r2SCAN+U+rVV10 gives the (010) facet of V₂Te₂O₇F₂ (P1̄, No. 2) (O-terminated, with F beneath) a V magnetic moment (topmost sites, within atomic spheres) of 0.71 μ_B.
r2SCAN+rVV10 gives BiCaSr₂N (P4/mmm, No. 123) a bulk/shear modulus ratio of 1.19, a longitudinal wave speed cL of 4.51 km s⁻¹, a speed of sound (transverse waves) of 2.84 km s⁻¹, an average speed of sound of 3.13 km s⁻¹, a ΘD of 313 K and a κph,min of 0.64 W/m-K.